First-principles data

Q: What does BEEF-vdW give for MgCdHf2O6 in Amm2?
A: The cell volume V (20 atoms) is 240.8 Å³ and the volume per atom is 12.04 Å³.

Q: What does SevenNet-0 (machine-learned potential) give for cotunnite-type PbF2?
A: The cell volume V (12 atoms) is 201.3 Å³ and the volume per atom is 16.78 Å³.

Q: What does r²SCAN+rVV10 give for BiIn4Te3 in I4/mmm?
A: The cell volume V (Z = 2) is 474.7 Å³.

Task: estimate the r2SCAN result for Y2Sc2Ru3H2 in I4/mmm.
Answer: cell volume V 291.8 Å³ and number of atoms in the cell 18

Q: What does rVV10 give for InBPAs in Pmm2?
A: The cell volume V (4 atoms) is 79.06 Å³.

Q: What does r²SCAN+D3(BJ) give for Mg6PtGa2 in P-62m?
A: The cell volume V is 167.9 Å³, the number of atoms in the cell is 9 and the volume per atom is 18.66 Å³.

Q: What does r2SCAN give for RaFe2As2 in I4/mmm?
A: The cell volume V is 224.9 Å³ and the number of formula units Z is 2.

Task: estimate the r2SCAN result for LaB2C in R-3m.
Answer: cell volume V (hexagonal axes, Z = 9) 466.6 Å³